formula  space group  method  remark  result  experimental value
epsilon-Ti2N  P42/mnm  r2SCAN  -  calculated density 4.95 g cm⁻³; formation energy with respect to competing phases -52 meV/atom; cohesive energy 6.18 eV atom⁻¹; density of states at the Fermi level 0.45 per eV per atom  density = 4.913 g/cm³ (X-ray density)
GdNbSiN4  Cc  r2SCAN+rVV10  -  calculated density 5.46 g cm⁻³; formation energy with respect to competing phases 97 meV/atom; cohesive energy 6.41 eV atom⁻¹  -
Nb-Ti-O glass (cation ratio Nb:Ti = 69:31)  -  r2SCAN+rVV10  a learned potential made the glass  mass density (ρ) 4.190 g cm⁻³; Young's modulus (Y) 78.8 GPa; average cation coordination 5.53; bond length (mean) 1.953 Å; energy of formation -2.97 eV atom⁻¹  -
Co$_3$SnSi  P4/nmm  r2SCAN  -  calculated density 7.77 g cm⁻³; formation energy with respect to competing phases 59 meV/atom; cohesive energy 4.55 eV atom⁻¹; density of states at the Fermi level 0.59 per eV per atom  -
VPS3  C2/m  r2SCAN+rVV10  -  calculated density 3.07 g cm⁻³; formation energy with respect to competing phases -42 meV/atom; cohesive energy 4.33 eV atom⁻¹  -
Ti2InC  P63/mmc  r2SCAN  -  calculated density 6.15 g cm⁻³; formation energy with respect to competing phases -43 meV/atom; cohesive energy 5.63 eV atom⁻¹; density of states at the Fermi level 0.28 per eV per atom  density = 6.2 g/cm³ (theoretical density from lattice parameters)
amorphous Zn57Ga32Hf11 oxide  -  r2SCAN+rVV10  a learned potential made the glass  mass density (ρ) 6.126 g cm⁻³; Young's modulus (Y) 107.054 GPa; average cation coordination 4.612; bond length (mean) 1.978 Å; energy of formation -2.024 eV atom⁻¹  -
BaAu3Ge  I4mm  r2SCAN  -  calculated density 11.33 g cm⁻³; formation energy with respect to competing phases 22 meV/atom; cohesive energy 3.80 eV atom⁻¹; density of states at the Fermi level 0.45 per eV per atom  -
CrSbO$_4$  Cmmm  r2SCAN+U  -  calculated density 6.09 g cm⁻³; formation energy with respect to competing phases 10 meV/atom  -
Sc$_4$Pt$_{12}$Be  Im$\bar{3}$m  r2SCAN  -  calculated density 15.95 g cm⁻³; formation energy with respect to competing phases 3 meV/atom; cohesive energy 6.27 eV atom⁻¹; density of states at the Fermi level 0.47 per eV per atom  -
AuTaWTe$_5$  C2/m  r2SCAN+rVV10  -  calculated density 9.42 g cm⁻³; formation energy with respect to competing phases 37 meV/atom; cohesive energy 4.32 eV atom⁻¹; density of states at the Fermi level 0.20 per eV per atom  -
zinc blende SrO  -  r2SCAN  -  calculated density 3.952 g cm⁻³; mean NN distance 2.418 Å; lattice parameter a 5.584 Å; mean Sr-site bond distance (CN = 4) 2.418 Å  SrO (rock salt, Fm-3m): density = 4.99 g/cm³ (300 K, X-ray density)
pyrite-type CuSe$_2$  -  r2SCAN  -  calculated density 6.38 g cm⁻³; formation energy with respect to competing phases 9 meV/atom; cohesive energy 3.11 eV atom⁻¹; density of states at the Fermi level 0.57 per eV per atom  -
Sr2Ag2SeSF2  R3m  r2SCAN+rVV10  -  calculated density 5.47 g cm⁻³; formation energy with respect to competing phases 72 meV/atom; cohesive energy 4.44 eV atom⁻¹  -
Pd5Ag2Si3  P-1  r2SCAN  -  calculated density 9.28 g cm⁻³; formation energy with respect to competing phases 33 meV/atom  -
Pb$_3$MgGeTe$_5$  R3m  r2SCAN  -  calculated density 7.159 g cm⁻³; mean NN distance 3.111 Å; lattice parameter a 4.448 Å; lattice constant c 55.10 Å; mean Ge-site bond distance (CN = 6) 3.037 Å  -
CsTi4Ru10Al4As2  I4/mmm  r2SCAN  -  calculated density 7.56 g cm⁻³; formation energy with respect to competing phases 37 meV/atom; cohesive energy 5.59 eV atom⁻¹; density of states at the Fermi level 0.38 per eV per atom  -
MnInAlS$_4$  R3m  r2SCAN+rVV10  -  calculated density 3.52 g cm⁻³; formation energy with respect to competing phases 71 meV/atom; cohesive energy 4.17 eV atom⁻¹  -
Zn$_2$Ga$_4$Sn  C2/m  r2SCAN  -  calculated density 6.79 g cm⁻³  -
BaPd$_2$InSn  P4/nmm  r2SCAN  -  calculated density 7.86 g cm⁻³  -
NiScAlS$_4$  Cmc2$_1$  r2SCAN+rVV10  -  calculated density 3.26 g cm⁻³; formation energy with respect to competing phases 26 meV/atom; cohesive energy 4.96 eV atom⁻¹  -
Ca$_2$SnBi$_5$  Imm2  r2SCAN+rVV10  -  calculated density 8.65 g cm⁻³  -
LaPd$_2$BiSb  P4/nmm  r2SCAN  -  calculated density 9.47 g cm⁻³  -
Ba  Im$\bar{3}$m  r2SCAN  -  calculated density 3.51 g cm⁻³  density = 3.59 g/cm³ (bcc, 293 K, X-ray diffraction)